PbBrF in P4/nmm by DFT (r2SCAN) → distance to the next valence band 0.52 eV
delafossite AgScO2 in R-3m by DFT (r2SCAN) → distance to the next valence band 1.01 eV
C9H9F3N2O3S in P21 by r2SCAN+rVV10 → distance to the next valence band 0.00 eV
Ra6ThO8 in Fm-3m by DFT (r2SCAN) → distance to the next valence band 0.00 eV
K2ZrO3 in Pnma by DFT (r2SCAN) → distance to the next valence band 0.00 eV
NaSr2YSe4 in P2/m by r2SCAN+rVV10 → distance to the next valence band 0.01 eV
Na2TlSbBr6 in R3 by r2SCAN+rVV10 → distance to the next valence band 0.82 eV
RbCaPbF7 in Cmcm by DFT (r2SCAN) → distance to the next valence band 0.00 eV
ZrSe2 in P63mc by r2SCAN+rVV10 → distance to the next valence band 0.00 eV
Sr8Ga16S31 in P1 by DFT (r2SCAN) → distance to the next valence band 0.65 eV
TlZnScF6 in Imma by DFT (r2SCAN) → distance to the next valence band 0.41 eV
Ba4P3 in Pbam by r2SCAN+rVV10 → distance to the next valence band 0.02 eV
KNaGa2Cl8 in R-3 by r2SCAN+rVV10 → distance to the next valence band 0.00 eV
TlPb2YBr8 in P2/m by r2SCAN+rVV10 → distance to the next valence band 0.39 eV
Cs2SrCeO4 in P2/m by DFT (r2SCAN) → distance to the next valence band 0.21 eV
La(SeO4)F in C2/m by DFT (r2SCAN) → distance to the next valence band 0.09 eV